Measurements on BaCu2SnS4 (trigonal, P31) find a density of 4.532 g/cm³ (directly measured density). Within r²SCAN, barium copper tin sulfide (BaCu2SnS4) in I222 is found to have a density ρ of 4.33 g/cm³, an E_hull (compound itself excluded from the hull) of 36 meV/atom and an atomization energy per atom of 4.03 eV per atom.
amorphous Sn80Hf15In5 oxide was studied in r²SCAN+rVV10 (remark: a learned potential made the glass), where its density ρ equals 7.027 g/cm³, its E equals 136.183 GPa, its cation coordination number (mean) equals 5.990, its average bond length d_avg equals 2.084 Å and its formation energy per atom (E_form) equals -2.042 eV per atom.
Within r²SCAN, intermetallic Fe2TiGa in I4/mmm is found to have a density ρ of 7.16 g/cm³, an atomization energy per atom of 4.41 eV per atom and a DOS at the Fermi level of 0.631 per eV per atom.
Ag2KPSe4 in I-42m was studied in r²SCAN, where its density ρ equals 4.794 g/cm³, its average nearest-neighbor distance equals 2.477 Å, its unit-cell parameter a equals 6.965 Å, its unit-cell parameter c equals 8.592 Å and its average distance from the Se site to the atoms in its nearest-neighbour shell equals 2.219 Å.